Simulation summary

Within DFT (PBEsol), MgSc2SnO6 in No. 146 (at a pressure of 8 GPa) is found to have a lowest zone-center optical phonon frequency (negative if imaginary) of 196.3 1/cm, an ε_∞ (isotropic average) of 4.340, a long-wavelength refractive index n_∞ averaged over polarisation directions of 2.083 and a birefringence (n_e − n_o) of -0.068.
Within r2SCAN meta-GGA, Ti4CoCu3 in No. 99 is found to have a lowest zone-center optical phonon frequency (negative if imaginary) of 57.46 1/cm.
Within DFT (PBEsol), Sr2Mg2SiGe in No. 99 (uniaxial strain ε = -0.75% along [110]) is found to have a lowest zone-center optical phonon frequency (negative if imaginary) of 95.27 1/cm.
Within HSE06 hybrid DFT, ScSbS in P4/nmm is found to have a lowest zone-center optical phonon frequency (negative if imaginary) of 51.68 1/cm.
YSc2AlN4 in R3m was studied in PET-OMAD-S (machine-learned potential), where its lowest zone-center optical phonon frequency (negative if imaginary) equals 118.2 1/cm, its average lattice thermal conductivity at 300 K equals 8.999 W/m·K, its lattice thermal conductivity κ_⊥ (normal to c) at 300 K equals 9.654 W/m·K, its lattice thermal conductivity in the c direction at 300 K equals 7.689 W/m·K and its Tr(κ_L)/3 at 300 K with zero isotopic mass variance equals 9.001 W/m·K.
Within PET-OMat-S (machine-learned potential), RbBaAs in P63/mmc is found to have a lowest zone-center optical phonon frequency (negative if imaginary) of 43.62 1/cm.
MnRh2 in No. 12 (fixed MnPd2 cell) was studied in DFT (PBEsol), where its lowest zone-center optical phonon frequency (negative if imaginary) equals 105.8 1/cm.
In3GaAl2Sb6 in No. 25 was studied in r2SCAN meta-GGA, where its lowest zone-center optical phonon frequency (negative if imaginary) equals 37.84 1/cm.
Within rVV10, HfTiSe2Te2 in No. 156 (-2% (0001) biaxial strain) is found to have a lowest zone-center optical phonon frequency (negative if imaginary) of 21.97 1/cm.
Within GFN1-xTB (tight binding), 2H-Si0.5Ge0.5 (at a pressure of 2 GPa) is found to have a lowest zone-center optical phonon frequency (negative if imaginary) of 58.58 1/cm.
ordered Mg0.2Cd0.8Se in No. 160 (-1.2% (0001) biaxial strain) was studied in r2SCAN meta-GGA, where its lowest zone-center optical phonon frequency (negative if imaginary) equals 24.12 1/cm.
Rb3ClBr2 in P-3m1 was studied in DFT (PBEsol), where its lowest zone-center optical phonon frequency (negative if imaginary) equals 47.19 1/cm, its ε_∞ (isotropic average) equals 2.529, its long-wavelength refractive index n_∞ averaged over polarisation directions equals 1.590 and its birefringence (n_e − n_o) equals -0.001.
Within r2SCAN meta-GGA, Rb2CuBr3Cl in Amm2 (remark: not the ground state) is found to have a lowest zone-center optical phonon frequency (negative if imaginary) of 41.68 1/cm.
In2Ga3N3Bi2 in No. 160 was studied in DFT (PBEsol), where its lowest zone-center optical phonon frequency (negative if imaginary) equals -27.32 1/cm.
Al2InGa2As5 in Cm was studied in r2SCAN meta-GGA, where its lowest zone-center optical phonon frequency (negative if imaginary) equals 57.07 1/cm.
Within DFT (PBEsol), KNa2POS3 in No. 8 (at a pressure of 0.5 GPa) is found to have a lowest zone-center optical phonon frequency (negative if imaginary) of 75.71 1/cm, an ε_∞ (isotropic average) of 3.530 and a long-wavelength refractive index n_∞ averaged over polarisation directions of 1.879.
Within DFT (PBEsol), Sc5AlN6 in No. 47 is found to have a lowest zone-center optical phonon frequency (negative if imaginary) of 78.79 1/cm.
Within PET-MAD-S 1.6 (machine-learned potential), ScRhAgAu in Pmmm is found to have a lowest zone-center optical phonon frequency (negative if imaginary) of 101.3 1/cm.
InBSb2 in No. 115 (uniaxial strain ε = +1% along [100]) was studied in PET-OMat-S (machine-learned potential), where its lowest zone-center optical phonon frequency (negative if imaginary) equals 30.67 1/cm.
Within PET-MAD-S 1.6 (machine-learned potential), CdCu6Si in No. 187 is found to have a lowest zone-center optical phonon frequency (negative if imaginary) of 54.55 1/cm.
Within DFT (PBEsol), MnP-type PdSi in Pnma (-3.6% biaxial strain in the (100) plane) is found to have a lowest zone-center optical phonon frequency (negative if imaginary) of 97.82 1/cm.
Au2CdSiS4 in No. 31 (fixed Au2ZnSiS4 cell) was studied in r2SCAN meta-GGA, where its lowest zone-center optical phonon frequency (negative if imaginary) equals 16.01 1/cm, its ε_∞ (isotropic average) equals 7.114 and its long-wavelength refractive index n_∞ averaged over polarisation directions equals 2.667.
Within r2SCAN meta-GGA, Sn3AsO4F3 in No. 146 (fixed Sn3PO4F3 cell) is found to have a lowest zone-center optical phonon frequency (negative if imaginary) of 61.84 1/cm, an ε_∞ (isotropic average) of 3.653, a long-wavelength refractive index n_∞ averaged over polarisation directions of 1.911 and a birefringence (n_e − n_o) of 0.023.
SC16 GaAs in Pa-3 was studied in GFN1-xTB (tight binding), where its lowest zone-center optical phonon frequency (negative if imaginary) equals 52.49 1/cm.
Within DFT (PBEsol), kesterite-type CZGeSe is found to have a lowest zone-center optical phonon frequency (negative if imaginary) of 60.12 1/cm.
Within DFT (PBEsol), In2ZnZrN4 in Pm is found to have a lowest zone-center optical phonon frequency (negative if imaginary) of 85.37 1/cm.
Within MACE-MPA-0 (machine-learned potential), ordered Sr0.25Ca0.75S in No. 65 is found to have a lowest zone-center optical phonon frequency (negative if imaginary) of 97.59 1/cm.
CaAgGa3 in No. 119 was studied in DFT (PBEsol), where its lowest zone-center optical phonon frequency (negative if imaginary) equals 57.46 1/cm.
Within r2SCAN meta-GGA, ordered CaTe0.2Se0.8 in No. 71 (at a pressure of 0.5 GPa) is found to have a lowest zone-center optical phonon frequency (negative if imaginary) of 69.68 1/cm, an ε_∞ (isotropic average) of 5.290 and a long-wavelength refractive index n_∞ averaged over polarisation directions of 2.300.
Be2Zn3CdSe2Te4 in C2 was studied in DFT (PBEsol), where its lowest zone-center optical phonon frequency (negative if imaginary) equals 43.77 1/cm.
BaInAlGe2 in P3m1 was studied in PET-OMAD-S (machine-learned potential), where its lowest zone-center optical phonon frequency (negative if imaginary) equals 54.05 1/cm.
K2Sb2STe2Se in P1 was studied in r2SCAN meta-GGA, where its lowest zone-center optical phonon frequency (negative if imaginary) equals 28.54 1/cm, its ε_∞ (isotropic average) equals 6.610 and its long-wavelength refractive index n_∞ averaged over polarisation directions equals 2.571.